{"compound": "Na17Li3H2(CH3)2(CN2)8", "space_group": "P1, #1", "method": "r²SCAN+rVV10", "total spin moment [μB/formula unit]": 0.00}